First-principles data

We ran r2SCAN+rVV10 on WMoSe<sub>4</sub> (No. 51) and found that its unit cell volume is 248.9 Å³, its number of formula units Z is 2 and its volume per atom is 20.75 Å³.
When WMo2CrC4 (Pmm2) is calculated with MACE-MPA-0 (machine-learned potential), the unit cell volume (8 atoms) is 79.21 Å³.
When LiSr2IO6 (Fm-3m) is calculated with DFT-PBE, the unit cell volume (40 atoms) is 512.0 Å³ and the volume per atom is 12.80 Å³.
When NbVO<sub>5</sub> (No. 31) is calculated with DFT-r2SCAN, the unit cell volume is 183.5 Å³ and the number of atoms in the cell is 14.
We ran PBE+U on RbK2Cr8O17 (Cm) and found that its unit cell volume (56 atoms) is 716.2 Å³.
When LaMnThOsO<sub>7</sub> (No. 44) is calculated with r2SCAN+U, the unit cell volume is 594.9 Å³ and the number of formula units Z is 4.
We ran DFT-PBEsol on In<sub>2</sub>Te<sub>3</sub> (No. 167) and found that its unit cell volume (hexagonal axes, 30 atoms) is 957.9 Å³.
When TaNb<sub>3</sub>Sn<sub>8</sub> (No. 89) is calculated with DFT-PBEsol, the unit cell volume is 262.2 Å³ and the number of formula units Z is 1.
When LiSn<sub>2</sub>As<sub>2</sub> (No. 166) is calculated with DFT (LDA), the unit cell volume (hexagonal axes) is 337.3 Å³ and the number of formula units Z is 3.
We ran DFT-r2SCAN on CsP3 (I4/mcm) and found that its unit cell volume is 610.3 Å³, its number of formula units Z is 4 and its volume per atom is 38.14 Å³.
We ran EAM (force field) on Zr<sub>4</sub>Ti<sub>4</sub>CuAg<sub>3</sub> (No. 107) (remark: doubtful: it relaxed to a cell whose proportions differ from the given one's by over 8%) and found that its unit cell volume is 451.0 Å³ and its number of formula units Z is 2.
When Li<sub>2</sub>VFeS<sub>4</sub> (No. 12) is calculated with DFT-PBEsol, the unit cell volume is 227.9 Å³, the number of atoms in the cell is 16 and the volume per atom is 14.24 Å³.
When Zr3Nb3CN5 (P4mm) is calculated with DFT-r2SCAN, the unit cell volume (12 atoms) is 138.1 Å³ and the volume per atom is 11.51 Å³.
When half-Heusler ErPtSb is calculated with CHGNet 0.3.0 (machine-learned potential), the unit cell volume is 284.4 Å³, the number of atoms in the cell is 12 and the volume per atom is 23.70 Å³.
We ran HSE03 on Mn<sub>6</sub>NiBi<sub>2</sub> (No. 189) and found that its unit cell volume (Z = 1) is 180.2 Å³.
When BaPb3Al2Ta2O12 (I4mm) is calculated with r2SCAN+rVV10, the unit cell volume (Z = 2) is 491.1 Å³.
When Be<sub>2</sub>(BF<sub>4</sub>)F<sub>3</sub> (No. 44) is calculated with DFT-r2SCAN, the unit cell volume (Z = 8) is 1271 Å³.
When SrC<sub>2</sub> (No. 3) is calculated with DFT-r2SCAN, the unit cell volume (Z = 4) is 205.0 Å³.
When Zr<sub>2</sub>GeSnO<sub>8</sub> (No. 82) is calculated with N12, the unit cell volume is 259.1 Å³, the number of formula units Z is 2 and the volume per atom is 10.79 Å³.
We ran DFT-HSE06 on Fe<sub>2</sub>Si (No. 164) (remark: doubtful: the cells may be in different spin or electronic states, so their differences needn't come from the stated change) and found that its unit cell volume is 70.71 Å³ and its number of formula units Z is 2.
We ran rMS-RPBEl on Sc<sub>2</sub>Cu<sub>2</sub>GeSn (No. 156) and found that its unit cell volume is 107.1 Å³ and its number of formula units Z is 1.
When LaCoNiAs2 (F222) is calculated with DFT-PBEsol, the unit cell volume is 333.1 Å³, the number of atoms in the cell is 20 and the volume per atom is 16.65 Å³.
We ran DFT-PBEsol on SnGe<sub>6</sub>Si (No. 156) and found that its unit cell volume is 190.4 Å³ and its number of formula units Z is 1.
When NaTlRhMo<sub>2</sub>O<sub>3</sub>(PO<sub>4</sub>)<sub>3</sub> (No. 11) is calculated with r2SCAN+U, the unit cell volume is 604.4 Å³ and the number of atoms in the cell is 46.